Simulation summary

Calculations on a-La<sub>0.73</sub>Y<sub>0.18</sub>Ba<sub>0.09</sub>O<sub>1.455</sub> with r²SCAN+rVV10 (remark: a learned potential made the glass) yield a ⟨Z*⟩ of Ba of 2.72 e, a ⟨Z*⟩ of La of 4.00 e, a ⟨Z*⟩ of O of -2.62 e and a ⟨Z*⟩ of Y of 3.66 e.

Calculations on amorphous In35Zn25Ge21Sn19 oxide with r²SCAN+rVV10 (remark: a learned potential made the glass) yield a ⟨Z*⟩ of Ge of 3.44 e, a ⟨Z*⟩ of In of 3.29 e, a ⟨Z*⟩ of O of -2.02 e, a ⟨Z*⟩ of Sn of 4.00 e and a ⟨Z*⟩ of Zn of 2.18 e.

With r²SCAN+rVV10, we obtain for a-HfZrLaO<sub>x</sub>N<sub>y</sub> (Hf:Zr:La = 39:36:25, O:N = 94:6) (remark: a learned potential made the glass) a ⟨Z*⟩ of Hf of 4.88 e, a ⟨Z*⟩ of La of 4.29 e, a ⟨Z*⟩ of N of -3.10 e, a ⟨Z*⟩ of O of -2.59 e and a ⟨Z*⟩ of Zr of 5.00 e.

With r²SCAN+rVV10, we obtain for a-SiZrO<sub>x</sub>N<sub>y</sub> (Si:Zr = 76:24, O:N = 75:25) (remark: a learned potential made the glass) a ⟨Z*⟩ of N of -2.29 e, a ⟨Z*⟩ of O of -1.94 e, a ⟨Z*⟩ of Si of 3.33 e and a ⟨Z*⟩ of Zr of 4.38 e.

With r²SCAN+rVV10, we obtain for amorphous As44Ge16P7Se33 (remark: a learned potential made the glass) a ⟨Z*⟩ of As of 0.34 e, a ⟨Z*⟩ of Ge of 2.12 e, a ⟨Z*⟩ of P of -0.17 e and a ⟨Z*⟩ of Se of -1.48 e.

With r²SCAN+rVV10, we obtain for a-Zr<sub>0.72</sub>Si<sub>0.21</sub>Al<sub>0.07</sub>O<sub>1.965</sub> (remark: a learned potential made the glass) a ⟨Z*⟩ of Al of 3.06 e, a ⟨Z*⟩ of O of -2.34 e, a ⟨Z*⟩ of Si of 3.55 e and a ⟨Z*⟩ of Zr of 5.05 e.

Calculations on a-SiMgO<sub>x</sub>N<sub>y</sub> (Si:Mg = 87:13, O:N = 20:80) with r²SCAN+rVV10 (remark: a learned potential made the glass) yield a ⟨Z*⟩ of Mg of 2.10 e, a ⟨Z*⟩ of N of -2.37 e, a ⟨Z*⟩ of O of -2.00 e and a ⟨Z*⟩ of Si of 3.22 e.

Calculations on a-AlO<sub>x</sub>N<sub>y</sub> (O:N = 53:47) with r²SCAN+rVV10 (remark: a learned potential made the glass) yield a ⟨Z*⟩ of Al of 2.67 e, a ⟨Z*⟩ of N of -2.34 e and a ⟨Z*⟩ of O of -2.06 e.

With r²SCAN+rVV10, we obtain for a-Zr<sub>0.7</sub>La<sub>0.16</sub>Si<sub>0.14</sub>O<sub>1.92</sub> (remark: a learned potential made the glass) a ⟨Z*⟩ of La of 4.28 e, a ⟨Z*⟩ of O of -2.45 e, a ⟨Z*⟩ of Si of 3.54 e and a ⟨Z*⟩ of Zr of 5.04 e.

With r²SCAN+rVV10, we obtain for a-Si-N-H (34 at.% N and 30 at.% H, balance Si, 2.530 g/cc) (remark: a learned potential made the glass) a ⟨Z*⟩ of H of -0.43 e, a ⟨Z*⟩ of N of -2.53 e and a ⟨Z*⟩ of Si of 2.74 e.

Calculations on a-Ge<sub>0.47</sub>Sb<sub>0.09</sub>Te<sub>0.15</sub>Se<sub>0.29</sub> with r²SCAN+rVV10 (remark: a learned potential made the glass) yield a ⟨Z*⟩ of Ge of 1.70 e, a ⟨Z*⟩ of Sb of 1.65 e, a ⟨Z*⟩ of Se of -2.23 e and a ⟨Z*⟩ of Te of -1.98 e.

With r²SCAN+rVV10, we obtain for a-CaO–Al<sub>2</sub>O<sub>3</sub>–BaO–Y<sub>2</sub>O<sub>3</sub>–B<sub>2</sub>O<sub>3</sub>–MgO (50.4 mol% CaO, 27.3 mol% Al<sub>2</sub>O<sub>3</sub>, 9.2 mol% BaO, 2.2 mol% Y<sub>2</sub>O<sub>3</sub>, 4.8 mol% B<sub>2</sub>O<sub>3</sub>, 6.2 mol% MgO) (remark: a learned potential made the glass) a ⟨Z*⟩ of Y of 3.52 e.

With r²SCAN+rVV10, we obtain for a-HfScO<sub>x</sub>N<sub>y</sub> (Hf:Sc = 54:46, O:N = 50:50) (remark: a learned potential made the glass) a ⟨Z*⟩ of Hf of 4.70 e, a ⟨Z*⟩ of N of -3.33 e, a ⟨Z*⟩ of O of -2.71 e and a ⟨Z*⟩ of Sc of 3.71 e.

With r²SCAN+rVV10, we obtain for a-HfAlO<sub>x</sub>N<sub>y</sub> (Hf:Al = 95:5, O:N = 86:14) (remark: a learned potential made the glass) a ⟨Z*⟩ of Al of 3.08 e, a ⟨Z*⟩ of Hf of 4.95 e, a ⟨Z*⟩ of N of -3.11 e and a ⟨Z*⟩ of O of -2.56 e.

With r²SCAN+rVV10, we obtain for a-Si<sub>0.58</sub>Sr<sub>0.35</sub>Ba<sub>0.07</sub>O<sub>1.58</sub> (remark: a learned potential made the glass) a ⟨Z*⟩ of Ba of 2.59 e, a ⟨Z*⟩ of O of -1.76 e, a ⟨Z*⟩ of Si of 3.01 e and a ⟨Z*⟩ of Sr of 2.41 e.

With r²SCAN+rVV10, we obtain for a-Al<sub>0.68</sub>Hf<sub>0.27</sub>La<sub>0.05</sub>O<sub>1.635</sub> (remark: a learned potential made the glass) a ⟨Z*⟩ of Al of 2.88 e, a ⟨Z*⟩ of Hf of 4.60 e, a ⟨Z*⟩ of La of 4.10 e and a ⟨Z*⟩ of O of -2.08 e.

Calculations on amorphous Ta51Si26Ti23 oxide with r²SCAN+rVV10 (remark: a learned potential made the glass) yield a ⟨Z*⟩ of O of -2.31 e, a ⟨Z*⟩ of Si of 3.93 e, a ⟨Z*⟩ of Ta of 5.94 e and a ⟨Z*⟩ of Ti of 4.84 e.

Calculations on a-Zn<sub>0.33</sub>Sn<sub>0.26</sub>In<sub>0.21</sub>Ga<sub>0.2</sub>O<sub>1.465</sub> with r²SCAN+rVV10 (remark: a learned potential made the glass) yield a ⟨Z*⟩ of Ga of 2.97 e, a ⟨Z*⟩ of In of 3.26 e, a ⟨Z*⟩ of O of -2.06 e, a ⟨Z*⟩ of Sn of 3.96 e and a ⟨Z*⟩ of Zn of 2.17 e.

Calculations on a-In<sub>0.18</sub>Ge<sub>0.31</sub>Te<sub>0.1</sub>S<sub>0.41</sub> with r²SCAN+rVV10 (remark: a learned potential made the glass) yield a ⟨Z*⟩ of Ge of 2.25 e, a ⟨Z*⟩ of In of 3.14 e, a ⟨Z*⟩ of S of -2.53 e and a ⟨Z*⟩ of Te of -2.03 e.

With r²SCAN+rVV10, we obtain for a-Zr<sub>0.36</sub>Al<sub>0.26</sub>Nb<sub>0.23</sub>Y<sub>0.15</sub>O<sub>1.91</sub> (remark: a learned potential made the glass) a ⟨Z*⟩ of Al of 3.07 e, a ⟨Z*⟩ of Nb of 5.60 e, a ⟨Z*⟩ of O of -2.36 e, a ⟨Z*⟩ of Y of 4.02 e and a ⟨Z*⟩ of Zr of 5.07 e.

Calculations on amorphous Ge48S37Se15 with r²SCAN+rVV10 (remark: a learned potential made the glass) yield a ⟨Z*⟩ of Ge of 2.13 e, a ⟨Z*⟩ of S of -2.02 e and a ⟨Z*⟩ of Se of -1.75 e.

Calculations on amorphous Y50Si29Zr21 oxide with r²SCAN+rVV10 (remark: a learned potential made the glass) yield a ⟨Z*⟩ of O of -2.17 e, a ⟨Z*⟩ of Si of 3.21 e, a ⟨Z*⟩ of Y of 3.77 e and a ⟨Z*⟩ of Zr of 4.69 e.

Calculations on amorphous Si54P30Ti16 oxide with r²SCAN+rVV10 (remark: a learned potential made the glass) yield a ⟨Z*⟩ of O of -1.70 e, a ⟨Z*⟩ of P of 3.66 e, a ⟨Z*⟩ of Si of 3.50 e and a ⟨Z*⟩ of Ti of 4.26 e.

With r²SCAN+rVV10, we obtain for amorphous Sb53Te22S18Se7 (remark: a learned potential made the glass) a ⟨Z*⟩ of S of -2.70 e, a ⟨Z*⟩ of Sb of 2.21 e, a ⟨Z*⟩ of Se of -2.71 e and a ⟨Z*⟩ of Te of -2.16 e.